Calculated properties

G0W0 with spin-orbit coupling predicts that orthorhombic Bi2 O7 Sr2 (Imma) has a theoretical band gap of 1.94 eV.
DFT (r2SCAN) gives Th3PN3 (R-3) a lattice thermal conductivity along a at 300 K by the Boltzmann equation in r2SCAN of 11.25 W/(m K), a lattice thermal conductivity along b at 300 K by the Boltzmann equation in r2SCAN of 11.25 W/(m K), a lattice thermal conductivity along c at 300 K by the Boltzmann equation in r2SCAN of 5.77 W/(m K), a free path beyond which half of the heat is carried at 300 K by the Boltzmann equation in r2SCAN of 67.2 nm, a mean lattice thermal conductivity with one isotope of each element at 300 K by the Boltzmann equation in r2SCAN of 9.42 W/(m K) and a share of the heat-carrying phonons' scattering that is by four-phonon collisions at 300 K by the Boltzmann equation in r2SCAN of 2.7 %.
r2SCAN+rVV10 predicts that triclinic Mg1 Na4 O6 W1 (001) (P-1) has a surface ionization energy of 3.94 eV.
r2SCAN+rVV10 gives zirconium yttrium oxide glass (Zr0.52Y0.48O1.76) (remark: a learned potential made the glass) a density of 5.263 g/cm³, a Young's modulus of 132.853 GPa, a mean coordination of the cations of 6.368, a mean bond length of 2.214 Å and a formation energy of -3.757 eV/atom.
r2SCAN+U predicts that tetragonal Ba1 F8 K2 U1 (I-4m2) has a site moments (U) of 1.71 μB.
DFT (r2SCAN) predicts that rhombohedral Al2 Mg1 Pt4 Y1 (R-3m) has an elastic constant (C11) of 241 GPa, an elastic constant (C12) of 124 GPa, an elastic constant (C13) of 103 GPa, an elastic constant (C33) of 152 GPa, an elastic constant (C44) of 54.1 GPa and an elastic constant (C14) of -13.4 GPa.
r2SCAN shifted to the HSE06 gap gives rhombohedral K1 O2 Tl1 (R-3m) a theoretical onset above band gap of 0.61 eV, an onset of direct absorption at 10 per μm of 3.28 eV, a direct absorption at 589 nm of 0.00 per μm and an efficiency of an ideal solar cell 0.5 μm thick by direct absorption of 9.6 %.
r2SCAN+rVV10 gives tetragonal LaSF(001) covered by tetragonal MgTa2O6(100) a work of separation of 0.85 J/m², a shortest distance across of 2.24 Å and an interface dipole of 0.70 eV.
r2SCAN with spin–orbit coupling predicts that holes in Sr2YTaO6 (I4/m) has a Seebeck coefficient at 600 K (doping 1e+18 per cm³) of 877 μV/K, a Seebeck coefficient at 600 K (doping 1e+19 per cm³) of 678 μV/K, a Seebeck coefficient at 600 K (doping 1e+20 per cm³) of 480 μV/K and a Seebeck coefficient at 600 K (doping 1e+21 per cm³) of 281 μV/K.
DFT (r2SCAN) gives orthorhombic In4 Pt1 Sr1 (Pmma) a nearest neighbours (Pt–In) of 2.65 Å and a nearest neighbours (Sr–Pt) of 3.18 Å.
DFT (r2SCAN) predicts that the La 3d core level of bixbyite La2O3 (reference: fcc lanthanum, in space group 225) has an initial state part of the shift of -3.92 eV.
hybrid DFT (HSE06) gives NiAl (Amm2) (on the lattice of AgAl) a density of states within about 0.2 eV of the Fermi level of 0.352 states/eV per atom.